Compound & Symmetry & Functional & Result \\
\hline
K3LaY2Te6 & C2/m & DFT-PBEsol & cell volume V 850.8 Å³; number of formula units Z 2 \\
YPt & Pm-3m & DFT-PBEsol & cell volume (2 atoms) 41.08 Å³ \\